Calculated properties

Calculations on Ag2ScBO4 (I-4) (+3.6% shear strain between [100] and [001]) with r2SCAN yield a lowest zone-center optical phonon frequency (negative if imaginary) of 62.72 cm-1, a ⟨ε∞⟩ of 4.598 and an orientationally averaged refractive index in the long-wavelength limit of 2.144.
With r²SCAN+U, we obtain for AgFeGeO4 (I-4) a shear modulus G of 19 GPa and a Young's modulus of 52 GPa.
With r2SCAN, we obtain for SrSi6N8 (Imm2) a root-mean-square displacement of strontium atoms along a at 298 K of 0.112 angstrom, a square root of the b-axis mean-square displacement of Sr at 298 K of 0.109 angstrom, a u_rms of Sr along c at 298 K of 0.112 angstrom, a root-mean-square displacement of silicon atoms along a at 298 K of 0.055 angstrom, a square root of the b-axis mean-square displacement of Si at 298 K of 0.056 angstrom and a u_rms of Si along c at 298 K of 0.052 angstrom.
Calculations on Rb3NaW2O8 (P-3m1) with r2SCAN yield a shear modulus G of 16.3 GPa, a Young's modulus of 41.3 GPa, a Poisson ratio of 0.26, a density of 4.98 g/cm³, an inverse volume compressibility of 29.0 GPa and a universal anisotropy index A^U of 0.93.
Calculations on LaFe2Al5 (Immm) with r2SCAN yield a Fermi-level density of states of 0.42 per eV per atom.
With HSE06, we obtain for GaAl2P3 (Immm) a lowest zone-center optical phonon frequency (negative if imaginary) of 53.31 cm-1.
With PBEsol, we obtain for Li2TlCl5 (I4mm) a 50th-percentile optical transition energy of 8.024 eV.
With r²SCAN+rVV10, we obtain for C16H12K2O6 (P2_1/c) an E_above_hull of 178 meV per atom, a cohesion energy of 5.21 eV atom⁻¹ and a density of 1.67 g/cm³.